Calculated properties

* Al2ScSn (space group P4/mmm): rSCAN conventional cell volume 76.72 Å³, number of atoms in the cell 4
* InAlPSb (space group P2221): GAM conventional cell volume (8 atoms) 226.5 Å³, volume per atom 28.32 Å³